cubic Pb<sub>3</sub>SnTe<sub>4</sub> (Pm-3m), conduction electrons
functional: r2SCAN+SOC
remark: The undoped crystal's own electrons and holes change the coefficient by 10 μV/K or more up to 10¹⁹ per cm³ at 300 K, up to 10¹⁹ at 600 K and up to 10²⁰ at 900 K, and the second set's often at heavier doping and lower temperature too. Those values hang on the overlap, and on giving electrons and holes the same relaxation time. r2SCAN can close a real gap. HSE06 gives these bands no gap
Seebeck coefficient S at T = 900 K and doping concentration 1e+18 cm⁻³: -29 μV/K
Seebeck coefficient S at T = 900 K and doping concentration 1e+19 cm⁻³: -53 μV/K
Seebeck coefficient S at T = 900 K and doping concentration 1e+20 cm⁻³: -128 μV/K

Cu2SiSe3 (Cc), holes
functional: HSE06+SOC
Seebeck coefficient S at T = 900 K and doping concentration 1e+18 cm⁻³: 698 μV/K
Seebeck coefficient S at T = 900 K and doping concentration 1e+19 cm⁻³: 500 μV/K
Seebeck coefficient S at T = 900 K and doping concentration 1e+20 cm⁻³: 308 μV/K
Seebeck coefficient S at T = 900 K and doping concentration 1e+21 cm⁻³: 139 μV/K

orthorhombic Bi<sub>2</sub>O<sub>2</sub>S (bismuth oxysulfide) (Pnnm), conduction electrons
functional: r2SCAN+SOC
remark: The undoped crystal's own electrons and holes change the coefficient by 10 μV/K or more up to 10¹⁸ per cm³ at 900 K, and the second set's often at heavier doping and lower temperature too. Those values hang on the gap, and on giving electrons and holes the same relaxation time. r2SCAN usually makes a gap too narrow. HSE06 gives these bands a gap of 1.25 eV
Seebeck coefficient S at T = 900 K and doping concentration 1e+18 cm⁻³: -436 μV/K
Seebeck coefficient S at T = 900 K and doping concentration 1e+19 cm⁻³: -279 μV/K
Seebeck coefficient S at T = 900 K and doping concentration 1e+20 cm⁻³: -128 μV/K

CuAu-type copper indium telluride, valence-band holes
functional: HSE06+SOC
Seebeck coefficient S at T = 900 K and doping concentration 1e+18 cm⁻³: 150 μV/K
Seebeck coefficient S at T = 900 K and doping concentration 1e+19 cm⁻³: 388 μV/K
Seebeck coefficient S at T = 900 K and doping concentration 1e+20 cm⁻³: 213 μV/K
Seebeck coefficient S at T = 900 K and doping concentration 1e+21 cm⁻³: 84 μV/K